Computed values

Task: estimate the PBE+D3(BJ) result for S1 Te1 W1 in P-6m2.
Answer: cell volume 122.7 Å³ and number of formula units Z 2

Task: estimate the PBE result for Ba1 Ge1 Ni2 Si1 in I4mm.
Answer: cell volume 202.6 Å³, number of formula units Z 2 and volume per atom 20.26 Å³

Task: estimate the r²SCAN result for Bi4 Lu4 Pd3 Pt1 in P-43m.
Answer: cell volume 288.9 Å³, number of formula units Z 1 and volume per atom 24.07 Å³

Task: estimate the HISS result for Pt1 Sn3 Sr1 in Fmm2.
Answer: cell volume 516.4 Å³ and number of formula units Z 4

Q: What does BLYP give for cuprite (cuprous oxide)?
A: The cell volume is 83.06 Å³ and the number of atoms in the cell is 6.

Q: What does MACE-MPA-0 (machine-learned potential) give for spinel zinc gallate?
A: The cell volume is 605.6 Å³ and the number of atoms in the cell is 56.

Q: What does r²SCAN give for ordered AgMg0.5Zn0.5As in P-4m2?
A: The cell volume is 120.4 Å³, the number of atoms in the cell is 6 and the volume per atom is 20.07 Å³.

Task: estimate the r²SCAN result for Lu2 O5 Sr2 in P21/m.
Answer: cell volume (36 atoms) 532.4 Å³

Q: What does PET-OMat-S (machine-learned potential) give for Pb2FeSe2Te in P3m1?
A: The cell volume (6 atoms) is 161.6 Å³.

Q: What does r2SCAN+U give for Ca3 Mn4 O11 Sc2 in Cm?
A: The cell volume (40 atoms) is 458.8 Å³.

Q: What does r²SCAN give for Cd8 Ni3 Pd1 in Pm-3m?
A: The cell volume is 236.1 Å³, the number of atoms in the cell is 12 and the volume per atom is 19.68 Å³.

Task: estimate the PBEsol+D3(BJ) result for akimotoite (MgSiO3) in R-3.
Answer: cell volume (hexagonal axes, 30 atoms) 263.0 Å³

Q: What does LDA give for ordered SnS1.5Se0.5 in C2/m?
A: The cell volume is 534.6 Å³ and the number of atoms in the cell is 24.

Task: estimate the r²SCAN result for In1 K1 Se4 Ta1 Tl1 in I222.
Answer: cell volume (Z = 2) 503.4 Å³ and volume per atom 31.46 Å³

Q: What does SOGGA11 give for Ag3 Hf1 Na1 S4 in P-43m?
A: The cell volume is 253.3 Å³ and the number of atoms in the cell is 9.

Task: estimate the LDA result for BaZnF4 in R-3m.
Answer: cell volume (hexagonal axes, Z = 3) 252.5 Å³

Q: What does r2SCAN+U give for Fe2 O6 Sb1 in P42/mnm?
A: The cell volume (Z = 2) is 193.9 Å³.

Task: estimate the r2SCAN+rVV10 result for Ag2 Br6 Hf1 in R-3.
Answer: cell volume (hexagonal axes) 751.7 Å³, number of formula units Z 3 and volume per atom 27.84 Å³

Q: What does r²SCAN give for Fe2 N3 Na1 Pb2 in C2/c?
A: The cell volume (32 atoms) is 604.2 Å³ and the volume per atom is 18.88 Å³.

Task: estimate the PBE result for Ga2 Ni4 Sc1 in P42/mnm.
Answer: cell volume (14 atoms) 191.4 Å³ and volume per atom 13.67 Å³

Task: estimate the HSE06 result for Na1 O4 Os1 Rb1 in I-4.
Answer: cell volume (14 atoms) 304.9 Å³

Task: estimate the SevenNet-l3i5+D3(BJ) (machine-learned potential) result for As1 Ga5 P4 in R3m.
Answer: cell volume (hexagonal axes) 617.9 Å³ and number of formula units Z 3

Q: What does PBEsol give for tetragonal GeS2 in I-42d?
A: The cell volume is 280.3 Å³, the number of atoms in the cell is 12 and the volume per atom is 23.36 Å³.

Task: estimate the r2SCAN+rVV10 result for Na4CP2O7·2H2O in P-4.
Answer: cell volume 445.2 Å³ and number of atoms in the cell 40

Task: estimate the LDA result for aluminum tantalate (AlTaO4) in P-4m2.
Answer: cell volume 57.22 Å³ and number of atoms in the cell 6

Q: What does HSE06 give for Ag2 Be1 Se4 Ti1 in I-4?
A: The cell volume is 375.0 Å³ and the number of formula units Z is 2.

Q: What does r²SCAN give for Cd4 O8 Si1 Sn1 in F-43m?
A: The cell volume is 716.9 Å³ and the number of formula units Z is 4.

Task: estimate the r²SCAN result for UIrAl in P-62m (remark: doubtful).
Answer: cell volume 169.9 Å³ and number of atoms in the cell 9

Task: estimate the r2SCANh result for Be1 Hg3 S2 Se2 in Fmm2.
Answer: cell volume 764.2 Å³, number of atoms in the cell 32 and volume per atom 23.88 Å³

Q: What does r2SCAN+rVV10 give for α-cadmium metaphosphate?
A: The cell volume (72 atoms) is 911.5 Å³.

Task: estimate the r2SCAN+rVV10 result for Ba1 Li1 Te2 in P4/nmm.
Answer: cell volume 251.3 Å³ and number of atoms in the cell 8

Q: What does PET-MAD-S 1.6 (machine-learned potential) give for C2 Hf3 N1 in I4/mmm?
A: The cell volume (12 atoms) is 146.4 Å³.